{"compound": "ordered Cs₀.₆Na₀.₄Cl", "space_group": "Immm", "method": "r²SCAN+rVV10 shifted to the HSE06 gap", "E_onset (direct absorption, α = 1/μm) [eV]": 6.39, "computed onset energy in excess of the band gap E_g [eV]": 0.14, "E_onset (direct absorption, α = 10/μm) [eV]": 7.17, "589 nm absorption coefficient due to k-conserving transitions [per μm]": 0.00, "limiting efficiency of a 0.5-micrometre-thick solar cell based on the direct absorption spectrum [%]": 0.0}
{"compound": "Ba₂InGa₂As₄", "space_group": "C2/m", "method": "r²SCAN+rVV10", "minimum Ga–As interatomic distance [Å]": 2.44, "minimum In–As interatomic distance [Å]": 2.86, "minimum Ba–As interatomic distance [Å]": 3.34}
{"compound": "Ni(001)/orthorhombic perovskite-structured SrHfO₃(001)", "method": "r²SCAN+rVV10", "remark": "this method failed a lab check: a work of adhesion's change between two substrates", "interfacial cleavage energy [J/m²]": 1.79, "W_ad (capped at 2γ_metal) [J/m²]": 1.79, "Young–Dupré contact angle [deg]": 113}
{"compound": "LaGd(PO₄)₂", "space_group": "I4̄m2", "method": "r2SCAN meta-GGA", "effective mass of holes in the a–b plane [m_0]": 2.8, "hole eff. mass (c direction) [m_0]": 6.5}
{"compound": "Mn5Sb(PO4)6", "space_group": "P1", "method": "HSE06 hybrid DFT", "largest sphere-integrated Mn moment magnitude [μB]": 4.27}
{"compound": "LuNi₄Ga₂Al", "space_group": "R3̄m", "system": "biaxially strained by +1% in the (101̄0) plane", "method": "HISS+SOC", "computed VBM–CBM gap [eV]": 0.0}
{"compound": "FrYO2", "space_group": "P63/mmc", "method": "HSE06 hybrid DFT", "ΔH_f [eV per atom]": -2.6}
{"compound": "C₁₆H₁₂F₃N₃O₃S", "space_group": "P1̄", "method": "r²SCAN+rVV10", "minimum H–N interatomic distance [Å]": 1.02, "minimum C–H interatomic distance [Å]": 1.08, "minimum C–N interatomic distance [Å]": 1.33, "minimum C–F interatomic distance [Å]": 1.34, "minimum O–S interatomic distance [Å]": 1.45}
{"compound": "LiBF₄·H₂O", "space_group": "Pnna", "method": "r²SCAN + SOC", "SOC-induced valence-band spin splitting [meV]": 0.00, "spin-splitting parameter α of the valence band [eV Å]": 0.00, "CB spin splitting [meV]": 0.00, "spin-splitting strength α in the conduction band [eV Å]": 0.00}
{"compound": "Ba₂ZnF₈", "space_group": "C2/m", "method": "r2SCAN meta-GGA", "m_h at 5° to [001] [m_0]": 4.8, "m_h at 5° to the (100) plane normal [m_0]": 13, "m*_h,b [m_0]": 35}
{"compound": "Pd₄Pt₄Bi", "space_group": "I4/mmm", "method": "r2SCAN meta-GGA", "DOS at the Fermi level [per eV per atom]": 0.95}
{"compound": "BaCaBeSb₂", "space_group": "Cmc2₁", "method": "r2SCAN meta-GGA", "remark": "without LO-TO splitting", "ω_max(Γ) [cm⁻¹]": 359}